Calculated properties

crystal	symmetry	method	remark	result
Al₂Te₂Se	Cc, #9	r2SCAN	-	total magnetic moment 0.00 μB/formula unit
B2 RuZr	Pm-3m, #221	SCAN	-	total magnetic moment 0.00 μB per formula unit
Y₃O₄F	R-3m, #166	r2SCAN	-	total magnetic moment 0.00 μB/formula unit
Sc4HfTaCo6	I4/mmm	HSE06	another spin order may be lower	total spin moment per formula unit 3.24 μB
Ga₅PdCa₃	P-62m, #189	r2SCAN	-	total magnetic moment per formula unit 0.00 μB
ReW₃C₄	Pmm2, #25	r2SCAN	-	total magnetic moment 0.00 μB/formula unit
A-site-ordered perovskite Mn₄Cu₃YO₁₂	-	r2SCAN+U	-	magnetic moment per formula unit 10.0 μB
AlFeBi₂O₆	R3, #146	PW91	other calculations of this phase find no net moment	total spin moment per formula unit 5.0 μB